DFT results

VBaF7 (P2_1/m, #11) by DFT-r2SCAN -> elastic constant (C46) -6.3 GPa